DFT results

Formula, System, Method, Binding energy Eb of the least strongly bound sodium atom [eV], Deintercalation potential of the least strongly bound Na atom [V], Partial atomic volume of the most easily extracted sodium atom [Å³], net magnetic moment of the cell with one Na atom removed relative to the pristine cell [μB]
antifluorite sodium selenide, element: Na, r²SCAN+rVV10, 3.33, 3.33, 0.8, 1